tetragonal Sc4Co3Ga in #123
functional: DFT-r2SCAN
first-neighbor distance r(Sc–Co): 2.68 angstrom
first-neighbor distance r(Sc–Ga): 2.89 angstrom

orthorhombic BaAgAu10 in #47
functional: DFT-r2SCAN
shortest Au–Au distance: 2.75 angstrom
first-neighbor distance r(Ag–Au): 2.88 angstrom
first-neighbor distance r(Ba–Au): 3.38 angstrom

monoclinic BaSr2Cr2O8 in #5
functional: r²SCAN+U
first-neighbor distance r(Cr–O): 1.69 angstrom
first-neighbor distance r(Sr–O): 2.51 angstrom
first-neighbor distance r(Ba–O): 2.68 angstrom

K2SrZrSe4 in P2/m
functional: r²SCAN+rVV10
first-neighbor distance r(Zr–Se): 2.69 angstrom
first-neighbor distance r(Sr–Se): 3.02 angstrom
first-neighbor distance r(K–Se): 3.17 angstrom

orthorhombic LuPtAl in #62
functional: DFT-r2SCAN
first-neighbor distance r(Pt–Al): 2.57 angstrom
first-neighbor distance r(Lu–Pt): 2.81 angstrom

triclinic Eu8In3 in #2
functional: DFT-r2SCAN
first-neighbor distance r(Eu–In): 3.28 angstrom

NdNi2As2 in I4/mmm
functional: DFT-r2SCAN
first-neighbor distance r(Ni–As): 2.35 angstrom
first-neighbor distance r(Nd–As): 3.18 angstrom

orthorhombic Cs2RbAgCl4 in #63
functional: r²SCAN+rVV10
first-neighbor distance r(Ag–Cl): 2.58 angstrom
first-neighbor distance r(Cs–Cl): 3.27 angstrom
first-neighbor distance r(Rb–Cl): 3.35 angstrom

orthorhombic Ca2AgCoN2 in #47
functional: DFT-r2SCAN
first-neighbor distance r(Co–N): 1.76 angstrom
first-neighbor distance r(Ag–N): 2.05 angstrom
first-neighbor distance r(Ca–N): 2.43 angstrom

orthorhombic YZr5 in #38
functional: DFT-r2SCAN
shortest Zr–Zr distance: 3.18 angstrom
first-neighbor distance r(Y–Zr): 3.27 angstrom

rhombohedral GaSnBiTe in #160
functional: r²SCAN+rVV10
first-neighbor distance r(Ga–Sn): 2.61 angstrom
first-neighbor distance r(Ga–Te): 2.74 angstrom
first-neighbor distance r(Sn–Bi): 2.87 angstrom

monoclinic Na3Ce2NpTe6 in #12
functional: r²SCAN+rVV10
first-neighbor distance r(Np–Te): 3.17 angstrom
first-neighbor distance r(Ce–Te): 3.19 angstrom
first-neighbor distance r(Na–Te): 3.24 angstrom

monoclinic NiMnSnSe3 in #11
functional: r²SCAN+rVV10
first-neighbor distance r(Ni–Se): 2.27 angstrom
first-neighbor distance r(Ni–Sn): 2.61 angstrom
first-neighbor distance r(Mn–Se): 2.63 angstrom

Ti5Pd4In in Pmmm
functional: DFT-r2SCAN
shortest Ti–Ti distance: 2.76 angstrom
first-neighbor distance r(Ti–Pd): 2.77 angstrom
shortest In–In distance: 2.88 angstrom

tetragonal CaMgAu in #139
functional: DFT-r2SCAN
first-neighbor distance r(Mg–Au): 2.84 angstrom
first-neighbor distance r(Ca–Au): 3.15 angstrom

monoclinic MnCrSnCl6 in #9
functional: r²SCAN+U+rVV10
first-neighbor distance r(Cr–Cl): 2.40 angstrom
first-neighbor distance r(Mn–Cl): 2.50 angstrom
first-neighbor distance r(Sn–Cl): 2.67 angstrom